NbPdCu2 (Pmmn) was studied in r2SCAN, where its real permittivity ε′ at 633 nm equals 4.1 and its imaginary part of the dielectric constant at a wavelength of 633 nm equals 26.

Within r2SCAN, ThCoC₂ (Amm2) is found to have a real permittivity ε′ at 633 nm of 10 and an imaginary part of the dielectric constant at a wavelength of 633 nm of 17.